Simulation summary

- lanthanum lutetium scandium oxide La<sub>4</sub>LuScO<sub>9</sub> (Cm): DFT-HSE06 computed maximum gap around the Fermi energy 5.177 eV, computed energy gap between occupied and unoccupied states 5.177 eV
- barium manganese fluoride BaMnF<sub>4</sub> (Cmc2<sub>1</sub>), Cr<sub>Mn</sub>, 1/4 substitution: DFT-HSE06 (remark: not the ground state; doubtful: two programs disagree under PBEsol) computed maximum gap around the Fermi energy 3.594 eV, computed energy gap between occupied and unoccupied states 3.594 eV